DFT results

According to optB88-vdW, alpha-silver gallium oxide [R-3m, #166] has a unit cell volume (hexagonal axes, Z = 3) of 150.6 Å³. According to r2SCAN, fcc nickel has a unit cell volume (4 atoms) of 42.04 Å³. According to r2SCAN, ScTaSi2O8 [I-4m2, #119] has a unit cell volume (24 atoms) of 248.4 Å³ and a volume per atom of 10.35 Å³. According to HSE06, monoclinic calcium pyroniobate has a unit cell volume of 559.7 Å³ and a number of atoms in the cell of 44. According to SevenNet-l3i5 (machine-learned potential), MnNi3N [P4/mmm] has a unit cell volume (Z = 1) of 53.07 Å³. At the r2SCAN level, Hf3In2Ga [I4mm, #107] shows a unit cell volume of 1749 Å³ and a number of atoms in the cell of 84. At the PBEsol level, SrHfRu4Si4 [C2/m] shows a unit cell volume of 323.0 Å³ and a number of formula units Z of 2. At the PBE level, TaSiC2 [P3m1, #156] shows a unit cell volume (8 atoms) of 98.14 Å³. According to PBEsol, Zr2Nb2CN3 [R3m] has a unit cell volume (hexagonal axes, Z = 3) of 271.1 Å³. At the PBEsol level, MgZnSe2 [R3m, #160] shows a unit cell volume (hexagonal axes, 12 atoms) of 291.1 Å³. According to PBEsol, Fe5Co3 [Im-3m, #229] has a unit cell volume of 176.2 Å³, a number of formula units Z of 2 and a volume per atom of 11.01 Å³. According to HSE06, SrPd3O4 [Pm-3n, #223] has a unit cell volume (16 atoms) of 197.0 Å³. At the r2SCAN level, K2CuFeF6 [I4/mmm, #139] shows a unit cell volume of 273.0 Å³ and a number of atoms in the cell of 20. According to PBE, CaCdGe [P63mc] has a unit cell volume of 143.3 Å³, a number of atoms in the cell of 6 and a volume per atom of 23.88 Å³. At the r2SCAN+rVV10 level, Th (thorium) [Fm-3m, #225] shows a unit cell volume of 126.7 Å³ and a number of atoms in the cell of 4. At the PBEsol level, Au2Ag8In [C2/m, #12] shows a unit cell volume (22 atoms) of 375.9 Å³.